Crystal, Space group, Theory, Total magnetic moment per atom [μ_B/atom]
V12IrSn3, Pmmm, DFT (r2SCAN), 0.00
Cr2Te2IBr, Pmm2, r2SCAN+rVV10, 1.02
YbB4, P4/mbm, DFT (r2SCAN), 0.00
PbCuF5, C2/c, DFT (r2SCAN), 0.00
Mn2NiP, I-4, DFT (r2SCAN), 0.00
PaPu4S5, P-1, DFT (r2SCAN), 0.00
La4BiNTe, Cmcm, r2SCAN+rVV10, 0.00
Cu2Co2PtNi, P4/mmm, SOGGA11, 0.67
Mg2SnVO6, P1, r2SCAN+U, 0.10